## CsCl-type MnRh
PET-OMat-S (machine-learned potential) results
volume of the conventional unit cell: 27.80 Å³
number of formula units Z: 1